First-principles data

- K4OCl2 (space group I4/mmm): DFT-r2SCAN cell volume (14 atoms) 411.5 Å³
- monoclinic Pt(SO4)2 (space group C2/m, #12): r2SCAN+rVV10 unit cell volume 281.6 Å³, number of atoms in the cell 22
- tetragonal Pb3SnTi2O9 (space group P4mm, #99): HISS unit cell volume (Z = 1) 201.6 Å³, volume per atom 13.44 Å³
- 1T-HfSe2 (space group P-3m1): PBE+D3(BJ) cell volume (Z = 1) 72.54 Å³